Simulation summary

KMoAsCl<sub>2</sub> in P-6m2
functional: PBE
remark: another spin order may be lower
total spin moment: 1.22 μB/formula unit

Ca<sub>3</sub>MoN<sub>4</sub> in Pmn2<sub>1</sub>
functional: r²SCAN
net moment per formula unit: 0.00 μB

manganese antimonate (MnSb<sub>2</sub>O<sub>6</sub>) in P321
functional: r2SCAN+U
remark: the magnetic order is undecided
net moment: 1.67 μB per formula unit

BaCo<sub>4</sub>Pt<sub>2</sub> in P-3
functional: r²SCAN
remark: the magnetic order is undecided
total magnetic moment per formula unit: 7.25 μB

AcPd3 in Pm-3m
functional: r²SCAN
total spin moment per formula unit: 0.00 μB

Ni<sub>2</sub>Pd<sub>3</sub> in I4/mmm
functional: r²SCAN
net moment: 2.85 μB/formula unit

Nd<sub>2</sub>Bi in I4/mmm
functional: r2SCAN+rVV10
remark: 4f moments left out
total spin moment per formula unit: 0.8 μB

CdZnGe<sub>2</sub>P<sub>4</sub> in I-4
functional: r²SCAN
magnetic moment: 0.00 μB/formula unit

Cu<sub>16</sub>ScIn<sub>7</sub>Al<sub>8</sub>Se<sub>16</sub>S<sub>16</sub> in P1
functional: r2SCANh
total spin moment: 0.00 μB per formula unit

Zn5Se4S in R3m
functional: HSE06
net magnetic moment: 0.00 μB per formula unit

Ca<sub>2</sub>Pd<sub>2</sub>Ga in Immm
functional: r²SCAN
net magnetic moment: 0.00 μB/formula unit

TiZrCoSi<sub>2</sub> in F222
functional: LDA
remark: another spin order may be lower
total spin moment: 0.68 μB per formula unit